Simulation summary

r2SCAN+rVV10 run on mercury cadmium zinc telluride Hg₂Cd₂ZnTe₅ [I4̄m2], at T = 300 K finished: phonon thermal conductivity = 0.71 W/(m·K), isotopically pure κ_ph = 0.72 W/(m·K), lattice thermal conductivity including grain-boundary scattering (100 nm grains) = 0.61 W/(m·K), lattice thermal diffusivity = 0.58 mm²/s, ρc_v = 1.22 MJ/(m³ K), heat-capacity-weighted anharmonic linewidth-to-frequency ratio in percent = 5.4
DFT (LDA) run on fergusonite YNbO4 [C2/c], Ga substituting for Nb, 1 in 4 finished: net μ_spin per cell = 2 μB, largest local spin magnetic moment μ_spin = 0.363 μB